| crystal | symmetry | theory | mean distance from the Ru site to its 6 nearest neighbours [Å] |
|---|---|---|---|
| ZrPd2RuSi4 | Pm | r²SCAN | 2.385 |